When ReWSe2Te2 (space group P3m1) is calculated with PBE+D3(BJ), the unit-cell volume is 129.1 Å³, the number of atoms in the cell is 6 and the volume per atom is 21.52 Å³.
When C24H18Cu2I2N4O3 (space group C2) is calculated with r2SCAN+rVV10, the conventional cell volume (106 atoms) is 1106 Å³.
When Tl2Ca3C4N8 (space group C2/m) is calculated with r2SCAN+rVV10, the cell volume is 553.5 Å³ and the number of formula units Z is 2.
We ran DFT (PBE) on TiNbGe2 (space group Cmmm) and found that its cell volume V is 134.5 Å³ and its number of formula units Z is 2.
We ran PET-OMat-S (machine-learned potential) on GeSb2S4 (space group I-4m2) and found that its unit cell volume (14 atoms) is 328.9 Å³.
We ran r2SCAN meta-GGA on ZnGa2Se4 (zinc selenogallate) (space group Fd-3m) and found that its cell volume V is 1226 Å³ and its number of atoms in the cell is 56.
When Cu3Ti (space group Fm-3m) is calculated with EAM (force field), the cell volume V is 219.0 Å³, the number of formula units Z is 4 and the volume per atom is 13.69 Å³.
When rock-salt indium monoarsenide is calculated with MACE-MPA-0 (machine-learned potential), the volume of the conventional unit cell is 187.1 Å³ and the number of formula units Z is 4.
When Co2CrCl6 (space group C2/m) is calculated with r2SCAN+U+rVV10, the conventional cell volume is 385.0 Å³, the number of formula units Z is 2 and the volume per atom is 21.39 Å³.
We ran MS2 on Au2Sc (space group I4/mmm) and found that its conventional cell volume (6 atoms) is 107.6 Å³ and its volume per atom is 17.93 Å³.
When Be2PbK2F8 (space group R-3m) is calculated with r2SCAN meta-GGA, the cell volume V (hexagonal axes) is 517.5 Å³, the number of formula units Z is 3 and the volume per atom is 13.27 Å³.
When MoCsF4 (space group P4/mmm) is calculated with r2SCAN meta-GGA, the volume of the conventional unit cell (6 atoms) is 114.1 Å³.
When griceite (lithium fluoride) is calculated with DFT (PBE), the unit cell volume (Z = 4) is 68.15 Å³ and the volume per atom is 8.518 Å³.
When SnGaCsTe4 (space group P4/nbm) is calculated with r2SCAN+rVV10, the volume of the unit cell (14 atoms) is 589.7 Å³ and the volume per atom is 42.12 Å³.
When Hg3MgO4 (space group P3m1) is calculated with r2SCAN+D4, the conventional cell volume is 125.5 Å³, the number of formula units Z is 1 and the volume per atom is 15.69 Å³.
When Al7Ti (space group Fm-3m) is calculated with PET-OMat-S (machine-learned potential), the unit cell volume (32 atoms) is 519.6 Å³ and the volume per atom is 16.24 Å³.
We ran r2SCAN meta-GGA on Al3Au2Ba (space group Cmcm) and found that its conventional cell volume is 515.5 Å³, its number of formula units Z is 4 and its volume per atom is 21.48 Å³.
When Ca8Ge7AsO24 (space group P-1) is calculated with r2SCANh, the volume of the unit cell is 416.0 Å³ and the number of formula units Z is 1.
We ran mBEEF on AgPd2V (space group P4/mmm) and found that its unit cell volume (4 atoms) is 59.49 Å³.
When full-Heusler SnHfCo2 is calculated with r2SCAN meta-GGA, the conventional cell volume is 240.8 Å³, the number of formula units Z is 4 and the volume per atom is 15.05 Å³.
When Cu5Pd2Mn (space group Pbam) is calculated with OFR2, the unit cell volume is 200.0 Å³ and the number of formula units Z is 2.
When A15 AuNb3 is calculated with PET-OMAD-S (machine-learned potential), the unit-cell volume (Z = 2) is 138.5 Å³.
We ran DFT (PBEsol) on Cs2ZnClI3 (space group Immm) and found that its conventional cell volume (Z = 2) is 547.5 Å³.
We ran PBE+U on Fe2NiO3 (space group C2/m) and found that its conventional cell volume is 122.5 Å³ and its number of formula units Z is 2.
We ran HSE03 on Ga2Au5Cu (space group I4/mmm) and found that its conventional cell volume is 265.4 Å³ and its number of atoms in the cell is 16.
When Ga2PbSnP2As2 (space group Cm) is calculated with PET-MAD-S 1.6 (machine-learned potential), the cell volume (Z = 4) is 700.3 Å³.
We ran r2SCAN meta-GGA on Al3Rh4Ti (space group P4/mmm) and found that its unit-cell volume is 108.9 Å³ and its number of atoms in the cell is 8.
We ran SG4 on LiPdGa2 (space group Fm-3m) and found that its cell volume is 224.7 Å³ and its number of formula units Z is 4.
When Ti2ZrN4 (space group C2/c) is calculated with r2SCAN meta-GGA, the volume of the conventional unit cell is 325.6 Å³ and the number of atoms in the cell is 28.
We ran HSE06 hybrid DFT on Ru2MoNb3 (space group Cmmm) and found that its volume of the conventional unit cell is 189.7 Å³, its number of atoms in the cell is 12 and its volume per atom is 15.81 Å³.
We ran DFT (PBEsol) on TiTaCo6 (space group P4/mmm) and found that its unit cell volume is 89.90 Å³ and its number of formula units Z is 1.
We ran EAM (force field) on Cu2AgAu (space group P4/mmm) and found that its unit cell volume is 58.34 Å³ and its number of formula units Z is 1.